Q: What does r2SCAN+U give for YCrIrO6 (space group P-31c) (at 300 K)?
A: The frequency below which phonons contribute 50% of κL in 100 nm grains is 80 1/cm and the frequency below which phonons contribute 90% of κL in 100 nm grains is 195 1/cm.

Task: estimate the r2SCAN+rVV10 result for tetragonal Ba4BiAs2 (space group I-42d, no. 122).
Answer: average Bader volume of Ba 29.7 Å3, average Bader volume of Bi 52.9 Å3 and average Bader volume of As 44.7 Å3

Q: What does DFT-PBEsol give for aluminum at the germanium position (site 2 of 3) in tetragonal La2PdAu3Ge4 (space group P-4m2, no. 115) (1 of 16 replaced)?
A: The N(E) within ~0.4 eV of EF is 0.432 states/eV per atom.

Q: What does hybrid DFT (HSE06) give for NiSO4 (space group Cmcm)?
A: The HSE06 BTE mean free path Λ50 at 50% thermal conductivity accumulation at 300 K is 20.3 nm and the relative contribution of four-phonon processes to the scattering of heat-carrying modes at 300 K, from the Boltzmann transport equation with HSE06 is 9.0 %.

Q: What does DFT (r2SCAN) give for SrRu(BO3)2 (space group R-3)?
A: The hull distance is 71 meV atom⁻¹, the cohesive energy is 6.08 eV per atom and the ρ is 4.43 g/cm³.

Task: estimate the DFT (r2SCAN) result for orthorhombic TiTa2Rh5 (space group Pbam, no. 55).
Answer: mean Bader charge on titanium atoms 1.53 e, mean Bader charge on tantalum atoms 1.49 e and mean Bader charge on rhodium atoms -0.90 e

Q: What does DFT (r2SCAN) give for hexagonal ScNi6Si6 (space group P6/mmm, no. 191)?
A: The partial DOS of Sc 3d states at EF per eV and Sc atom is 0.55, the partial DOS of Ni 3d states at EF per eV and Ni atom is 0.35 and the partial DOS of Si 3p states at EF per eV and Si atom is 0.15.

Task: estimate the DFT (r2SCAN) result for Rh2Zn2Al7 (space group C2/m).
Answer: V/N 14.8 Å3/atom

Q: What does DFT (r2SCAN) give for orthorhombic Ni2IrB (space group Cmcm, no. 63)?
A: The Vzz(Ni) is -1.71 ×10²¹ V/m², the asymmetry parameter of the electric field gradient at Ni is 0.51, the magnitude of e²qQ/h at the Ni site is 6.71 MHz, the highest-frequency Ni NQR line is 3.50 MHz, the Vzz(B) is 0.53 ×10²¹ V/m² and the asymmetry parameter of the electric field gradient at B is 0.67.

Q: What does r2SCAN+rVV10 shifted to the HSE06 gap give for SiAsTe3 (space group R-3)?
A: The calculated offset of the absorption onset above the band gap is 0.26 eV, the E_onset (direct absorption, α = 10/μm) is 1.58 eV, the α_direct at λ = 589 nm is 46 per μm and the ideal solar cell efficiency for a 0.5 μm thick absorber with direct absorption only is 25.4 %.

Q: What does DFT (r2SCAN) give for monoclinic Y3ONS2 (space group C2/m, no. 12)?
A: The valence-band separation Ev1 − Ev2 is 0.05 eV.

Q: What does G₀W₀@PBE give for russellite Bi2WO6 (r2SCAN-optimized structure)?
A: The calculated lowest direct bandgap is 3.58 eV.